First-principles data

Compound; Space group; Case; Method; Remark; Result
tetragonal Cr4N; I41md, no. 109; -; r2SCAN meta-GGA; -; "N_3d(E_F) of Cr in states/(eV·Cr atom) 0.46; N_2p(E_F) of N in states/(eV·N atom) 0.067"
hexagonal Cu2SiO3; P63/mmc, no. 194; (0001) surface; r2SCAN meta-GGA; may be polar; surface formation energy 1.43 J m-2
cubic MgZrIrGa; F-43m, no. 216; -; SG4; -; electron effective mass 1.48 m0
triclinic Ag2RhV2S6; P-1, no. 2; -; r2SCAN meta-GGA; -; "average volume of silver atoms by Bader partitioning 26.1 Å3; average volume of rhodium atoms by Bader partitioning 13.8 Å3; average volume of vanadium atoms by Bader partitioning 9.1 Å3; average volume of sulfur atoms by Bader partitioning 22.5 Å3"
rhombohedral LaMg2Pd2Ga2; R-3m, no. 166; -; r2SCAN meta-GGA; -; computed bandgap energy 0.00 eV
Pt(110) contact on InSb(110); -; -; r²SCAN+rVV10 with HSE06 band edges; this method failed a lab check: a barrier's change between two metals on one substrate; "n-type barrier height -0.152 eV; p-type barrier height 0.240 eV"
CdIn2I2Cl2; C2/m; -; r²SCAN+rVV10 shifted to the HSE06 gap; -; "direct absorption onset at α = 1 μm⁻¹ 2.90 eV; computed E_onset − E_g 0.15 eV; direct absorption onset at α = 10 μm⁻¹ 3.37 eV; direct contribution to the absorption coefficient at 589 nm 0.00 per μm; ideal PCE at 0.5 μm absorber thickness (direct transitions only) 5.9 %"
tetragonal SrPdAl3; I4mm, no. 107; -; PET-OMat-S (machine-learned potential); -; wavenumber of the lowest-lying optical phonon at the Brillouin zone centre (negative if imaginary) 102.0 cm⁻¹